DFT results

Formula, Symmetry, System, Functional, Remark, Result, observed
Sn3O4, "P4_2/mbc, tetragonal", "Cl_O, 8g site at (0.33, 0.83, 0.25)", r²SCAN with HSE06 band edges, further charges may be stable, (−/+) thermodynamic transition level above the valence band edge 1.74 eV; (−/+) thermodynamic transition level below the conduction band edge 0.61 eV, -
CrW2Se4Te2, "P3m1, trigonal", -, HSE12, not the ground state; doubtful, computed lowest direct bandgap 1.443 eV, -
GaCdAsS, "R3m, rhombohedral", free holes, r²SCAN + SOC, "The undoped crystal's own electrons and holes change the coefficient by 10 μV/K or more up to 10¹⁸ per cm³ at 900 K, and the second set's often at heavier doping and lower temperature too. Those values hang on the gap, and on giving electrons and holes the same relaxation time. r2SCAN usually makes a gap too narrow. HSE06 gives these bands a gap of 1.30 eV", thermopower S with 1e+18 carriers/cm³ at 300 K 363 μV K⁻¹; thermopower S with 1e+19 carriers/cm³ at 300 K 191 μV K⁻¹; thermopower S with 1e+20 carriers/cm³ at 300 K 100 μV K⁻¹; thermopower S with 1e+21 carriers/cm³ at 300 K 32 μV K⁻¹, -
Ti5Si4, Pnma, at 600 K, r2SCAN, "metallic, and in good metals electrons carry most of the heat; the lattice part leaves out scattering by electrons, so may be too high", κ_ph ∥ a 5.3 W/m·K; b-direction phonon thermal conductivity k_ph 4.0 W/m·K; lattice thermal conductivity κ_l in the c direction 5.0 W/m·K, -
Ru4CeSb12, "Im-3, cubic", -, HSE06, -, computed VBM–CBM gap 0.00 eV, "optical gap = 0.05 eV (filled skutterudite, optical)"
PdIrSi2, P4mm, -, RPA@r²SCAN, -, ΔH_f -0.47 eV atom⁻¹, -
amorphous Hf57Zr27Si16 oxynitride with 18% N, -, -, r²SCAN with HSE06's shift, a learned potential made the glass, computed Tauc band gap 3.945 eV; real part of the refractive index at 633 nm 2.179, -
SnRu2Mg2Ge, "P4mm, tetragonal", Mössbauer hyperfine parameters of 119Sn, r2SCAN, -, tin isomer shift referenced to SnO2 or CaSnO3 1.67 mm/s; Mössbauer quadrupole splitting of tin 0.71 mm/s; zz component of the Sn electric-field-gradient tensor in its principal axis system -8.58 ×10²¹ V/m²; η_Q(Sn) 0.00, -
Pt3LaGe, "P4mm, tetragonal", -, HISS, -, elastic stiffness c33 236.7 GPa; elastic stiffness c44 63.51 GPa; VRH Poisson's ratio 0.317; isotropic aggregate V_P 4.059 km/s; transverse sound velocity v_t of the polycrystalline aggregate 2.103 km/s; Debye temperature from elastic constants 262.1 K, -
In3Au3Nd, "Pmmn, orthorhombic", (120) surface plane, r2SCAN, -, surface formation energy 0.80 J/m2, -
HgBaSe2, "Pmc2_1, orthorhombic", "Hg_Se, site at 0 0.23 0.62, multiplicity 2, Wyckoff letter a", r²SCAN+rVV10 with HSE06 band edges, -, ZPL energy for hole capture by the 0 charge state 0.98 eV; relaxation energy for hole capture in charge state 0 0.31 eV; avg. phonon energy (h⁺ capture at q = 0) 12 meV; lower-bound Huang-Rhys factor for capture of a hole by the defect with charge 0 25.7; classical activation energy for non-radiative capture of a hole by the defect with charge 0 0.36 eV; PL peak position for radiative hole capture by the 0 charge state 0.67 eV, -
Mo2Mg4O9, "C2/c, monoclinic", -, r²SCAN+U, -, elastic constant C46 2.3 GPa, -